At the r2SCAN meta-GGA level, Hf4CoSi (space group P4/mcc) shows a closest Co–Co contact distance of 2.64 Å, a closest Si–Si contact distance of 2.64 Å and a nearest-neighbour bond length d(Hf–Co) of 2.68 Å. According to r2SCAN meta-GGA, Li3Cd2Cl7 (space group Cmc2_1) has a nearest-neighbour bond length d(Li–Cl) of 2.41 Å and a nearest-neighbour bond length d(Cd–Cl) of 2.57 Å. At the r2SCAN+rVV10 level, Ba4AsTe2Cl (space group P2/m) shows a nearest-neighbour bond length d(Ba–As) of 3.25 Å, a nearest-neighbour bond length d(Ba–Cl) of 3.35 Å and a nearest-neighbour bond length d(Ba–Te) of 3.42 Å. According to r2SCAN+U, ZnMoF6 (space group R-3) has a nearest-neighbour bond length d(Mo–F) of 1.97 Å and a nearest-neighbour bond length d(Zn–F) of 2.02 Å. According to r2SCAN meta-GGA, Hf3Pt12Zn (space group P4/mmm) has a nearest-neighbour bond length d(Hf–Pt) of 2.77 Å, a closest Pt–Pt contact distance of 2.77 Å and a nearest-neighbour bond length d(Pt–Zn) of 2.77 Å. At the r2SCAN+rVV10 level, As2Se2S (space group R-3m) shows a nearest-neighbour bond length d(As–Se) of 2.60 Å and a nearest-neighbour bond length d(As–S) of 2.70 Å. According to r2SCAN meta-GGA, V2Pd9Pt (space group P4/mmm) has a nearest-neighbour bond length d(V–Pd) of 2.66 Å, a closest Pd–Pd contact distance of 2.72 Å and a nearest-neighbour bond length d(Pd–Pt) of 2.74 Å. At the r2SCAN+rVV10 level, TlTe2S4 (space group C2) shows a nearest-neighbour bond length d(Te–S) of 2.32 Å and a nearest-neighbour bond length d(Tl–S) of 2.88 Å.